First-principles data

## Pd$_{2}$CoSc$_{3}$ (P4/mmm)
BLYP results
formation enthalpy: -0.8 eV atom⁻¹

## TaHf$_{3}$Sc$_{4}$N$_{8}$ (R$\bar{3}$m)
DFT-r2SCAN results
formation enthalpy: -2.0 eV atom⁻¹

## Ni$_{4}$Pd$_{3}$Fe$_{4}$Mn$_{3}$ (P4mm)
PET-OMat-S (machine-learned potential) results
formation enthalpy: -0.1 eV atom⁻¹

## WMoV$_{4}$Ti$_{2}$Ge$_{4}$ (Cm)
MACE-MPA-0 (machine-learned potential) results
formation enthalpy: -0.1 eV atom⁻¹

## BaIrRhO6 (P-31m)
SevenNet-l3i5 (machine-learned potential) results
formation enthalpy: -1.2 eV atom⁻¹

## SnNa$_{4}$O$_{3}$ (Cc)
DFT-r2SCAN results
formation enthalpy: -1.5 eV atom⁻¹

## Pt$_{2}$IrZr (P4/mmm)
DFT-PBEsol results
formation enthalpy: -0.9 eV atom⁻¹

## In$_{3}$Sc$_{2}$Sr (P4/mmm)
r2SCAN+SOC results
formation enthalpy: -0.5 eV atom⁻¹

## Ga$_{2}$Sr$_{3}$Ge$_{3}$ (Cmcm)
DFT-r2SCAN results
formation enthalpy: -0.6 eV atom⁻¹

## Sr$_{4}$BrCl$_{7}$ (Pm)
DFT-HSE06 results
formation enthalpy: -2.6 eV atom⁻¹

## β-MoGe$_{2}$ (I4/mmm)
DFT-HSE06 results
formation enthalpy: -0.2 eV atom⁻¹

## Hf3Zr3Ru4Ir2 (P4/mmm), 1 + 1 superlattice
SevenNet-0 (machine-learned potential) results
formation enthalpy: -0.8 eV atom⁻¹